Q: What does r2SCAN+U give for Sr2MnTaO6 in C2/m?
A: The ΔH_f is -3.1 eV/atom.

Q: What does DFT (r2SCAN) give for ScTi2ZnN in P4/mmm?
A: The ΔH_f is -1.0 eV/atom.